Simulation summary

Calculations on the V_{F}⁰ defect in RbLiSnF₆ [P312] (supercell size: 27 atoms) with r²SCAN (remark: doubtful: two programs disagree under PBEsol) yield a largest single-site spin moment (m_max) of 0.150 Bohr magnetons.
Calculations on Ta₅Mn₆Al [Immm] with r²SCAN yield a d_NN(Ta–Mn) of 2.58 Å and a d_NN(Mn–Al) of 2.64 Å.
With HSE06+SOC, we obtain for holes in NaBa3TaO6 [R-3c] (remark: The holes are so heavy that they may hop rather than move in bands, which the calculation assumes) a thermoelectric power at room temperature and a carrier density of 1e+18 cm⁻³ of 760 μV K⁻¹, a thermoelectric power at room temperature and a carrier density of 1e+19 cm⁻³ of 561 μV K⁻¹, a thermoelectric power at room temperature and a carrier density of 1e+20 cm⁻³ of 363 μV K⁻¹ and a thermoelectric power at room temperature and a carrier density of 1e+21 cm⁻³ of 165 μV K⁻¹.
With r2SCAN+SOC, we obtain for holes in trigonal Se [P3121] (remark: The undoped crystal's own electrons and holes change the coefficient by 10 μV/K or more up to 10¹⁸ per cm³ at 900 K, and the second set's often at heavier doping and lower temperature too. Those values hang on the gap, and on giving electrons and holes the same relaxation time. r2SCAN usually makes a gap too narrow. HSE06 gives these bands a gap of 1.54 eV) a thermoelectric power at room temperature and a carrier density of 1e+18 cm⁻³ of 634 μV K⁻¹, a thermoelectric power at room temperature and a carrier density of 1e+19 cm⁻³ of 436 μV K⁻¹, a thermoelectric power at room temperature and a carrier density of 1e+20 cm⁻³ of 238 μV K⁻¹ and a thermoelectric power at room temperature and a carrier density of 1e+21 cm⁻³ of 58 μV K⁻¹.
With GGA-PBEsol, we obtain for the V_{Pd}⁰ defect in Hf₂MoPd [Fm-3m] (supercell size: 32 atoms) a density of electronic states g(E) within roughly 0.4 eV on either side of the Fermi level of 0.598 states/eV per atom.
Calculations on K₂NaInF₆ [Fm-3m] with r²SCAN yield an average K Bader charge of 0.91 e, an average Na Bader charge of 0.90 e, an average In Bader charge of 2.17 e and an average F Bader charge of -0.81 e.
Calculations on Ti₂Mn₂Rh₂GaAl [P-4m2] with r²SCAN yield an atomic volume of 14.3 A^3/atom.
Calculations on LiAg [I41/amd] with r²SCAN yield an EFG V_zz (Li) of -0.01 ×10²¹ V/m², an EFG V_zz (Ag) of 1.18 ×10²¹ V/m² and an Ag quadrupolar asymmetry parameter η_Q of 0.00.